hybrid DFT (HSE06) predicts that Pb5Ti4O13 (Pmmn) has a computed band gap of 3.2 eV.

hybrid DFT (HSE06) predicts that VSbO4 (P21/c) has a computed band gap of 2.6 eV.

hybrid DFT (HSE06) predicts that TcRb3O3 (Cmcm) has a computed band gap of 3.1 eV.

hybrid DFT (HSE06) gives a (10-10)-oriented CoScCs2Br6 surface (P-3m1) (19.7 Å slab) a computed band gap of 2.1 eV.

hybrid DFT (HSE06) gives ScPt5P (P4/mmm) a computed band gap of 0.0 eV.

r²SCAN+rVV10 gives SnAuYTe3 (P21/m) a computed band gap of 0.7 eV.

DFT (r2SCAN) predicts that Hf4C3O (Cmmm) has a computed band gap of 0.0 eV.

DD-r²SCANH with spin-orbit coupling predicts that body-centered cubic Ag3PO4 has a computed band gap of 2.8 eV.

WC gives a (110) thin film of Co2Fe3Mn2 (thickness t ≈ 11 Å (ordered-cell indices)) a computed band gap of 0.0 eV.

hybrid DFT (HSE06) predicts that Cu3Mo4O12 (Im-3) has a computed band gap of 0.0 eV.

r²SCAN+rVV10 gives Y5Ge2Te2 (Cmce) a computed band gap of 0.0 eV.

PBEsol+DMFT gives Sn2MnSe3S3 (Cm) (+0.5% biaxial strain in the (001) plane) a computed band gap of 0.6 eV.